Formula & Symmetry & Method & Remark & Bulk over shear modulus & Longitudinal sound speed [km/s] & Transverse sound speed [km/s] & Mean sound speed [km/s] & Debye temperature [K] & Minimum lattice thermal conductivity [W/(m K)] \\
\hline
cubic Sn$_2$Bi$_2$O$_7$ & - & r2SCAN meta-GGA & - & 2.20 & 5.76 & 3.06 & 3.42 & 427 & 1.2 \\
Nb$_2$PTe$_2$ & R-3m, No. 166 & r²SCAN+rVV10 & metallic, and in good metals electrons carry most of the heat & 2.06 & 3.36 & 1.82 & 2.03 & 212 & 0.48 \\
V$_3$Ba$_5$O$_{12}$Cl & P6$_3$/m, No. 176 & r2SCAN meta-GGA & - & 2.08 & 4.62 & 2.50 & 2.79 & 318 & 0.78 \\
V$_2$Ta$_2$BaO$_{11}$ & R-3m, No. 166 & r2SCAN meta-GGA & - & 2.15 & 5.47 & 2.93 & 3.27 & 389 & 1.0 \\
mullite-type Mn$_2$GdO$_5$ & - & r²SCAN+U & - & 1.99 & 6.70 & 3.68 & 4.10 & 545 & 1.6 \\
CuLa$_2$SbS$_6$ & P2$_1$/c, No. 14 & r2SCAN meta-GGA & - & 3.30 & 4.55 & 2.11 & 2.38 & 252 & 0.62 \\
MnRb$_2$S$_2$ & Ibam, No. 72 & r²SCAN+rVV10 & - & 2.89 & 3.50 & 1.70 & 1.91 & 186 & 0.41 \\
C10H12N8S2Zn & C2/c & r²SCAN+rVV10 & - & 3.30 & 3.32 & 1.54 & 1.73 & 228 & 0.69 \\
ordered BaAu$_3$Ge$_{0.5}$Si$_{0.5}$ & C2/m, No. 12 & r2SCAN meta-GGA & metallic, and in good metals electrons carry most of the heat & 4.01 & 2.93 & 1.27 & 1.43 & 148 & 0.37 \\
IrRhRuNb & Pmmm, No. 47 & r2SCAN meta-GGA & metallic, and in good metals electrons carry most of the heat & 1.73 & 6.19 & 3.54 & 3.93 & 479 & 1.2 \\
ZrScS$_2$ & R3m, No. 160 & r2SCAN meta-GGA & metallic, and in good metals electrons carry most of the heat & 1.94 & 6.67 & 3.68 & 4.10 & 468 & 1.1 \\
HfZrCo2Sb2 & Pm & r2SCAN meta-GGA & - & 1.68 & 5.31 & 3.06 & 3.40 & 383 & 0.91 \\
ZrK$_2$Ge$_2$O$_7$ & C2/c, No. 15 & r2SCAN meta-GGA & - & 1.58 & 5.49 & 3.21 & 3.56 & 435 & 1.1 \\
Ir$_2$ScO$_6$ & P-31m, No. 162 & r2SCAN meta-GGA & metallic, and in good metals electrons carry most of the heat & 3.61 & 5.46 & 2.45 & 2.77 & 367 & 1.1 \\
Sc8C3ON3 & R-3m & r2SCAN meta-GGA & metallic, and in good metals electrons carry most of the heat & 1.49 & 9.07 & 5.39 & 5.97 & 762 & 2.0 \\
BiSrO$_3$ & R3, No. 146 & r2SCAN meta-GGA & - & 2.62 & 4.54 & 2.28 & 2.56 & 300 & 0.78 \\
Zn$_3$CuRh$_4$ & I4/mmm, No. 139 & r2SCAN meta-GGA & metallic, and in good metals electrons carry most of the heat & 2.66 & 5.31 & 2.65 & 2.98 & 375 & 1.1 \\
La$_5$Se$_5$S & C2/m, No. 12 & r²SCAN+rVV10 & metallic, and in good metals electrons carry most of the heat & 2.04 & 4.26 & 2.32 & 2.58 & 248 & 0.51 \\
Zn$_3$CuSe$_4$ & P-43m, No. 215 & r2SCAN meta-GGA & metallic, and in good metals electrons carry most of the heat & 3.07 & 4.18 & 1.99 & 2.24 & 238 & 0.58 \\
PtAuZn2 & Pmmm & r2SCAN meta-GGA & metallic, and in good metals electrons carry most of the heat & 3.65 & 3.92 & 1.76 & 1.98 & 240 & 0.68 \\
CrAl$_2$S$_4$ & I-4, No. 82 & r2SCAN meta-GGA & - & 2.11 & 5.31 & 2.86 & 3.20 & 340 & 0.78 \\
AlAu$_3$Ca$_2$ & Cm, No. 8 & r2SCAN meta-GGA & metallic, and in good metals electrons carry most of the heat & 3.35 & 3.37 & 1.56 & 1.75 & 186 & 0.46 \\
ordered SrZnGe$_{0.5}$Si$_{0.5}$ & P-6m2, No. 187 & r2SCAN meta-GGA & metallic, and in good metals electrons carry most of the heat & 1.26 & 4.85 & 3.01 & 3.32 & 342 & 0.72 \\
Ba2CuO2Se & P4/mmm & r2SCAN meta-GGA & - & 1.73 & 4.45 & 2.54 & 2.82 & 309 & 0.72 \\